Simulation summary

orthorhombic Cd₃SeTe₄Zn₂ [Imm2, No. 44] / MACE-MPA-0 (machine-learned potential) / unit cell volume (20 atoms) 649.7 Å³
rhombohedral Mo₃Pt₂W₃ [R32, No. 155] / AM05 / unit-cell volume (hexagonal axes, 24 atoms) 364.6 Å³ / volume per atom 15.19 Å³
monoclinic Fe₆La₄O₁₅ [Cm, No. 8] / HSE06 / cell volume 682.5 Å³ / number of formula units Z 2 / volume per atom 13.65 Å³
cubic NiRu [Pm3̄m, No. 221] / WC / unit-cell volume 24.06 Å³ / number of atoms in the cell 2
rhombohedral AuSScTe [R3m, No. 160] / MACE-MPA-0 (machine-learned potential) / unit cell volume (hexagonal axes, Z = 3) 354.1 Å³
rhombohedral Cl₁₈K₂MnNb₆ [R3̄, No. 148] / r²SCAN+U / cell volume (hexagonal axes) 1869 Å³ / number of atoms in the cell 81 / volume per atom 23.08 Å³
hcp Y [P63/mmc] / PET-OMat-S (machine-learned potential) / conventional cell volume 65.72 Å³ / number of atoms in the cell 2
hexagonal CaPPt [P6̄m2, No. 187] / WC / unit cell volume 58.59 Å³ / number of formula units Z 1 / volume per atom 19.53 Å³